Calculated properties

crystal; symmetry; case; functional; result
(101̄0) ordered Hg₀.₅Zn₀.₅O surface; R3̄m, No. 166; 3.7 Å thick; SevenNet-0 (machine-learned potential); surface energy γ 0.8 J m-2
InMg₂N; P6₃/mmc, No. 194; -; r2SCAN; "wavelength of the dip in R(λ) 420 nm; reflectance R(λ_dip) 54 %"
trigonal Sb₂Te(0001)/hexagonal CdS(112̄0) stack; -; -; r2SCAN+rVV10; "shortest interatomic distance across the interface 3.09 Å; interfacial dipole energy -0.57 eV"
monoclinic HfO₂; -; (Sr_Hf–N_O) defect complex; PBE0; "charge-state transition level (3+/2+) referenced to the VBM 1.43 eV; charge-state transition level (-/3-) referenced to the VBM 3.05 eV"